{"formula": "rhombohedral Al4NiCo2", "sg": "No. 166", "xc": "r2SCAN", "energy above the convex hull [meV atom⁻¹]": 78, "cohesive energy per atom [eV per atom]": 4.54, "electronic density of states at the Fermi level N(EF) [per eV per atom]": 0.38, "bare linear specific-heat coefficient γb [mJ/(mol K²)]": 6.23, "mass per unit volume [g/cc]": 5.31}
{"formula": "orthorhombic ordered GeTe0.5Se0.25S0.25", "sg": "No. 42", "xc": "r2SCAN+rVV10", "energy above the convex hull [meV atom⁻¹]": 100, "cohesive energy per atom [eV per atom]": 3.45, "electronic density of states at the Fermi level N(EF) [per eV per atom]": 0.004, "bare linear specific-heat coefficient γb [mJ/(mol K²)]": 0.018, "mass per unit volume [g/cc]": 5.52, "energy of formation including the spin-orbit interaction [eV per atom]": -0.065}
{"formula": "orthorhombic Ni3Co5", "sg": "No. 65", "xc": "r2SCAN", "energy above the convex hull [meV atom⁻¹]": 20, "cohesive energy per atom [eV per atom]": 4.70, "electronic density of states at the Fermi level N(EF) [per eV per atom]": 0.85, "bare linear specific-heat coefficient γb [mJ/(mol K²)]": 16.08, "mass per unit volume [g/cc]": 9.18}
{"formula": "tetragonal RuNi3Ca2Ge4", "sg": "No. 115", "xc": "r2SCAN", "energy above the convex hull [meV atom⁻¹]": 14, "cohesive energy per atom [eV per atom]": 4.54, "electronic density of states at the Fermi level N(EF) [per eV per atom]": 0.40, "bare linear specific-heat coefficient γb [mJ/(mol K²)]": 9.4, "mass per unit volume [g/cc]": 6.55}